Calculations on the cadmium manganese tin oxide CdMn2SnO6 (#146) with r2SCAN+U yield a saturation magnetisation μ_0M_s of 0.81 T.

With PBEsol, we obtain for the magnesium silver aluminum selenide Mg2AgAlSe4 (#121) (+0.8% biaxial strain in the (001) plane) a lowest ω_opt(Γ) (< 0 if imaginary) of 42.96 cm-1, a mean electronic dielectric constant ε∞ of 5.852, a zero-frequency electronic refractive index (directional average) of 2.419 and an optical birefringence (extraordinary minus ordinary) of -0.072.

Calculations on Nd2Ti2O7 (P21) with r2SCAN0 (remark: 4f levels left out) yield a calculated band gap of 5.68 eV.

Calculations on a neutral gallium-site vacancy (V(Ga)) (site 1 of 2) in gallium aluminum arsenide Ga5AlAs6 (#157) (36-atom cell, from the pure elements) with PBEsol yield an energy of formation of 3.19 eV.

Calculations on pyrite-type MgSe2 (#205) with r2SCAN yield a rate of change of the band gap with pressure of 12.2 meV/GPa, a calculated volume deformation potential of the band gap aV of -0.67 eV, a calculated V(∂Eg^dir/∂V) of 1.32 eV and a K of 54.8 GPa.

Calculations on the gold zirconium sulfide AuZr2S4 (#227) with r2SCAN yield a density of states at the Fermi level with spin-orbit coupling of 0.48 per eV per atom.

Calculations on the tin vanadium tungsten oxide SnV2WO8 (#65) with r2SCAN+U yield an electron effective mass along c of 0.57 m0, an electron effective mass along the b axis of 0.93 m0 and an effective mass of electrons along the crystallographic a axis of 1.6 m0.

With HSE06, we obtain for the cerium protactinium oxide CePaO4 (#141) a calculated Eg (direct) of 1.41 eV.

With r2SCAN+SOC, we obtain for VWS4 (Amm2) a density of states within about 0.2 eV of the Fermi energy of 0.169 states/eV per atom, a largest local magnetic moment (spin contribution) of 0.984 μ_B and a largest single-atom μ_orb (magnitude) of 0.004 μ_B.

With r2SCAN, we obtain for CsK2O8P2Yb (#164) an electron effective mass m* of 27.00 m0.

With r2SCAN, we obtain for Ca2Ge2O10TiZr (#2) a hole Fröhlich coupling constant of 4.78, a stabilisation energy of the hole polaron of 381 meV and an effective longitudinal optical phonon frequency of 74 meV.

With G0W0 from r2SCAN, we obtain for the yttrium magnesium zirconium oxide Y2MgZrO6 (#14) a calculated Eg,dir − Eg (G0W0, no excitonic effects) of 0.28 eV.

With HISS+SOC, we obtain for Ag2CuSn (P4/mmm) (on the lattice of Pd2CuSn) a density of states within about 0.2 eV of the Fermi energy of 0.216 states/eV per atom and an average electron speed at the Fermi level of 13.70 10⁵ m/s.

With HSE06, we obtain for Al vacancy in Ag2InAlO4 (P-3m1) a double acceptor level (2-/-) above Ev of 0.95 eV, a double acceptor level (2-/-) below Ec of 1.10 eV, a triple acceptor level (3-/2-) above Ev of 1.26 eV and a triple acceptor level (3-/2-) below Ec of 0.79 eV.

Calculations on Pm-3m LaB6(111) on R-3 NaBiO3(0001) with r2SCAN+rVV10 (remark: this method failed a lab check: work of separation) yield an interface separation energy of 4.34 J/m².

With r2SCANh, we obtain for AsBi17In6O36 (#1) (remark: with spin-orbit coupling) an E_hull (compound itself excluded from the hull) of 88 meV per atom.

With r2SCAN, we obtain for NiCu3 (Pmmn) a cell volume per atom of 11.2 Å3/atom.

Calculations on AgAlSTe (#24) with HSE06 yield a high-frequency dielectric constant ε∞ of 6.21, an optical index n of 2.49, a Δn of 0.067, an optical reflectivity at photon energies below Eg of 0.183 and an electronic polarisability of 15.3 Å³ per formula unit.

Calculations on the Sc-Mg-Cu-Sn compound ScMgCu4Sn2 (#123) with r2SCAN yield a density of states at the Fermi level with spin-orbit coupling of 0.25 per eV per atom.

Calculations on La4MnOS6 (#186) with r2SCAN yield a magnetic transition temperature (MFA) of 108 K, a paramagnetic Curie–Weiss temperature of -117 K, an energy span of the magnon dispersion of 11 meV and a maximum magnon velocity of 5.6 km s⁻¹.

Calculations on TaC (P63/mmc) with the RPA on two polymorphs (on r2SCAN's orbitals) yield a random-phase approximation (RPA) energy referenced to the alternative crystal structure of 3 meV per atom.

With PET-OMat-S (machine-learned potential), we obtain for the Au-Ag-In compound Au3AgIn5 (#119) an isotropic shear modulus μ (Hill approximation) of 13.42 GPa, an E_VRH of 37.17 GPa, a C11 of 76.32 GPa, a C12 of 38.65 GPa, a C13 of 45.40 GPa and a C33 of 71.63 GPa.

With r2SCAN+rVV10, we obtain for the silver scandium oxide Ag3ScO3 (#11) a cell volume per atom of 14.1 Å3/atom.

Calculations on Sc5ZrZn6 (Cmmm) with r2SCAN yield a slope of ln(magnetic moment) vs. ln(volume) of 1.00 and a K of 86.2 GPa.

Calculations on the vanadium nickel germanide V6NiGe (#200) with r2SCAN yield a bulk modulus of 200 GPa.

Calculations on MgSiPAs (I212121) with PBEsol yield a heat of formation of -0.35 eV atom⁻¹.

Calculations on TbB12 (Fm-3m) with r2SCAN yield a DOS at the Fermi level of 0.073 per eV per atom.

With vdW-DF2, we obtain for the Ti-Co-Ga compound TiCoGa2 (#63) a heat of formation of -0.21 eV atom⁻¹.

With r2SCAN, we obtain for the Ca-In-Ga compound Ca6InGa (#139) a real relative permittivity (n² − k²) at 633 nm of -9.0 and an imaginary relative permittivity (2nk) at 633 nm of 5.2.

Calculations on the Ta-Co compound TaCo3 (#139) with r2SCAN yield a plasma frequency ωp of 3.26 eV, a Fermi velocity vF (rms) of 3.40 ×10⁵ m/s, a resistivity–mean free path product (ρλ) of 18.8 ×10⁻¹⁶ Ω m², a minimum unscreened plasma frequency of 2.94 eV, an ωp,max of 3.41 eV and a figure of merit ρλ along the optimal transport axis of 18.6 ×10⁻¹⁶ Ω m².

With r2SCAN, we obtain for Rh3In2S2 (R-3m) an imaginary part of the interband dielectric function at 3 eV of 9.3 and an imaginary part of the interband dielectric function at 5 eV of 8.3.

With r2SCAN+rVV10, we obtain for a MgBe2N2(10-11) (P-3m1)/Ga2O3(100) (C2/m) stack an interface separation energy of 1.75 J/m², a shortest distance across the interface of 1.68 angstrom and a dipole potential step across the interface of -0.690 eV.